Simulation summary

Ge11 Si2 Sn1 [R3m] by MACE-MPA-0 (machine-learned potential) → ΔHf 0.03 eV/atom
Al2 Br6 Cd1 Cl2 [P-3] by r2SCAN+rVV10 → ΔHf -1.29 eV/atom
C3 Ca1 Mg2 O9 [Cc] by r2SCAN → ΔHf -2.25 eV/atom
Ca1 Gd15 O48 Si1 Ti15 [P1] by r2SCAN+U → ΔHf -3.52 eV/atom
Mn-Cu-Ga compound MnCuGa2 [P4/mmm] by r2SCAN → ΔHf -0.14 eV/atom
Sn2TeSe4S2 [C2] by HSE06 (remark: doubtful: it includes the strain energy of another functional's geometry) → ΔHf -0.22 eV/atom
zinc iron tantalum oxide Zn2FeTa2O8 [C2/c] by r2SCAN+U+rVV10 → ΔHf -2.48 eV/atom
Br2 Cs1 Mn2 Sb1 [P222] by r2SCAN → ΔHf -1.03 eV/atom
O12 Rb2 Te3 U1 [R-3m] by r2SCAN → ΔHf -1.76 eV/atom
Ra-Hg-Sn-Bi compound Ra8Hg4Sn3Bi [P4/mmm] by r2SCAN → ΔHf -0.61 eV/atom
magnesium aluminum titanium oxide Mg30AlTiO32 [P4/mmm] by r2SCAN+U → ΔHf -2.99 eV/atom
Sc-Mg-Ag compound ScMgAg3 [Cmcm] by r2SCAN → ΔHf -0.22 eV/atom